| crystal | symmetry | functional | result |
|---|---|---|---|
| Rb2FCl | No. 127 | SevenNet-0 (machine-learned potential) | conventional cell volume 231.6 Å³; number of formula units Z 2 |
| Sn4Cu | No. 68 | N12 | unit-cell volume (Z = 4) 463.7 Å³; volume per atom 23.18 Å³ |
| Sc6YSe8 | No. 225 | DFT-PBEsol | volume of the conventional unit cell 1255 Å³; number of atoms in the cell 60 |
| Cu2SiSe3 | No. 5 | r2SCAN+rVV10 | unit cell volume (24 atoms) 490.1 Å³ |
| Li2CN2 | I4/mmm | DFT (LDA) | volume of the conventional unit cell 109.9 Å³; number of formula units Z 2 |
| MoNbSe4 | No. 187 | PBE+D3(BJ) | cell volume 122.3 Å³; number of formula units Z 1 |
| AgHg2InTe4 | I-42m | DFT-r2SCAN | unit-cell volume 556.6 Å³; number of formula units Z 2; volume per atom 34.78 Å³ |
| PbCrS2 | No. 166 | DFT-PBEsol | unit cell volume (hexagonal axes, Z = 3) 253.1 Å³; volume per atom 21.09 Å³ |
| Pd8Zr | No. 139 | DFT-PBEsol | unit-cell volume 270.7 Å³; number of atoms in the cell 18 |
| CuAu-type PtNi | - | DFT-PBEsol | unit cell volume (2 atoms) 25.52 Å³ |
| SiGeO4 | No. 119 | DFT-PBE | unit-cell volume 119.0 Å³; number of formula units Z 2; volume per atom 9.917 Å³ |
| In2Bi2Te5 | No. 164 | HSEsol | unit cell volume 283.1 Å³; number of formula units Z 1; volume per atom 31.45 Å³ |
| Al2Li2SSe3 | No. 5 | DFT-HSE06 | volume of the conventional unit cell 356.6 Å³; number of formula units Z 2; volume per atom 22.29 Å³ |
| ordered ScSe0.5Te0.5 | No. 194 | r2SCAN+rVV10 | cell volume V (8 atoms) 183.7 Å³; volume per atom 22.96 Å³ |
| IrLa2O5 | No. 87 | MACE-MPA-0 (machine-learned potential) | cell volume 489.0 Å³; number of atoms in the cell 32; volume per atom 15.28 Å³ |
| NiMn2NbO8 | C2/c | PBE+U | volume of the conventional unit cell 504.0 Å³; number of formula units Z 4; volume per atom 10.50 Å³ |